Calculated properties

Mg₄Zn₃CdTe₈ [C2] by r2SCAN -> unit cell volume (32 atoms) 1021 Å³
L10 PtHg by r2SCAN -> unit cell volume 35.18 Å³, number of atoms in the cell 2
Li₂MoO₄ [Fd3̄m] by r2SCAN -> unit cell volume 595.3 Å³, number of formula units Z 8, volume per atom 10.63 Å³
Pd3Se4 [C2/m] by rVV10 -> cell volume V 289.2 Å³, number of formula units Z 2
Mo2TiCrN4 [Imma] by r2SCAN (remark: doubtful) -> unit cell volume 311.4 Å³, number of formula units Z 4, volume per atom 9.733 Å³
SrLaMn₃Pd₉Sb₃P₄ [P6̄] by r2SCAN -> volume of the conventional unit cell 377.2 Å³, number of formula units Z 1
LaRhTe [F4̄3m] by r2SCAN -> cell volume V (12 atoms) 306.4 Å³
Cd₂Sn₂As₃P [C2] by PBE -> volume of the conventional unit cell 457.0 Å³, number of atoms in the cell 16
V₅GeSi₂ [I4/mcm] by PBE -> unit-cell volume 432.0 Å³, number of atoms in the cell 32
PtGa [P6₃/mmc] by PBEsol -> cell volume V (Z = 2) 66.66 Å³
Ge3Si3C2 [Cm] by BLYP -> volume of the conventional unit cell 270.8 Å³, number of atoms in the cell 16
B1 CrN by BEEF-vdW -> cell volume 71.44 Å³, number of atoms in the cell 8
Cd₃HgTe₄ [Amm2] by PET-OMat-S (machine-learned potential) -> unit cell volume 584.6 Å³, number of formula units Z 2
CaCoGe₂ [P2₁/m] by r2SCAN -> unit-cell volume (Z = 2) 144.2 Å³, volume per atom 18.02 Å³
SrPbO₃ [R3̄] by HSE06 -> unit cell volume (hexagonal axes) 473.1 Å³, number of atoms in the cell 30
Ag₃Cu₄ [R3̄m] by EAM (force field) -> unit-cell volume (hexagonal axes, 21 atoms) 299.3 Å³, volume per atom 14.25 Å³